Calculated properties

Task: estimate the r2SCAN with HSE06 band edges result for the point defect F_O in monoclinic Hg2(AsO4)F (C2/c) (Wyckoff position 8f (0.09, 0.06, 0.14)).
Answer: transition level ε(0/1+) measured from the VBM 2.18 eV and transition level ε(0/1+) measured down from the CBM 0.03 eV

Q: What does DFT-r2SCAN give for tetragonal Sr2MgGa4Ge3 (P-4m2)?
A: The density of states at the Fermi energy is 0.42 per eV per atom.

Q: What does DFT (LDA) give for cubic LiHfPtGa (F-43m)?
A: The CBM effective mass is 1.84 mₑ.

Q: What does DFT-r2SCAN give for tetragonal Ti5MoAl2 (I4/mmm)?
A: The Ti 3d PDOS at E_F (states/eV/Ti atom) is 0.54, the Mo 4d PDOS at E_F (states/eV/Mo atom) is 0.20 and the Al 3p PDOS at E_F (states/eV/Al atom) is 0.23.

Q: What does DFT-r2SCAN give for tetragonal CdGeN2 (I-42d) (+1.6% biaxial (001) strain at constant perpendicular cell length)?
A: The calculated electronic band gap is 1.03 eV.

Q: What does r2SCAN+U shifted to the HSE06 gap give for hexagonal SrCo6O11 (P63/mmc)?
A: The ordinary index n_o at 589 nm (E ⊥ c) is 3.83 and the index of refraction along c at a wavelength of 589 nm is 3.81.

Task: estimate the r2SCAN with HSE06 band edges result for the point defect v_In in monoclinic ordered In0.25Al0.75N (Cm).
Answer: unpaired-electron count n_unp at a net charge of +3 0.00, unpaired-electron count n_unp at a net charge of +2 1, unpaired-electron count n_unp at a net charge of +1 0.00, unpaired-electron count n_unp at a net charge of 0 3, unpaired-electron count n_unp at a net charge of -1 2 and unpaired-electron count n_unp at a net charge of -2 1

Task: estimate the PET-OMat-S (machine-learned potential) result for trigonal Pb4Cu2SeTe5 (P3m1).
Answer: lowest ω_opt(Γ) (< 0 if imaginary) -41.21 cm-1